{"compound": "glassy Se₀.₆₃Si₀.₃₇", "method": "r²SCAN+rVV10", "remark": "a learned potential made the glass", "density [g/cm³]": 3.293, "Young's modulus [GPa]": 17.3, "mean coordination": 2.74, "mean bond length [Å]": 2.297, "formation energy [eV/atom]": -0.357}
{"compound": "Ti2Fe2IrPtAl2", "space_group": "P-4m2", "method": "DFT-r2SCAN", "states at the Fermi level per eV per atom of its element (Ti 3d)": 0.21, "states at the Fermi level per eV per atom of its element (Fe 3d)": 0.38, "states at the Fermi level per eV per atom of its element (Ir 5d)": 0.13, "states at the Fermi level per eV per atom of its element (Pt 5d)": 0.11, "states at the Fermi level per eV per atom of its element (Al 3p)": 0.10}
{"compound": "Mn4 Ni1 O8", "space_group": "C2/m", "system": "temperature: 600 K", "method": "r²SCAN+U", "frequency below which heat is carried in 100 nm grains (50%) [cm-1]": 110, "frequency below which heat is carried in 100 nm grains (90%) [cm-1]": 357}
{"compound": "Ge1 O5 Y2", "space_group": "C2/c", "method": "DFT-r2SCAN", "distance to the next valence band [eV]": 0.10}